First-principles data

intermetallic Ba2IrPdGa6 (R-3m)
functional: r2SCAN meta-GGA
spectral position of the reflectivity minimum: 660 nm
reflectivity at the dip wavelength: 50 %

intermetallic SrRuGa4 (Pmma)
functional: r2SCAN meta-GGA
spectral position of the reflectivity minimum: 670 nm
reflectivity at the dip wavelength: 47 %

intermetallic Zr2Zn3In (Fmmm)
functional: r2SCAN meta-GGA
spectral position of the reflectivity minimum: 400 nm
reflectivity at the dip wavelength: 38 %

ScZr3Ir2 (Pmc21)
functional: r2SCAN meta-GGA
spectral position of the reflectivity minimum: 490 nm
reflectivity at the dip wavelength: 43 %

intermetallic Li5Hg4Pb (P4/mmm)
functional: r2SCAN meta-GGA
spectral position of the reflectivity minimum: 540 nm
reflectivity at the dip wavelength: 77 %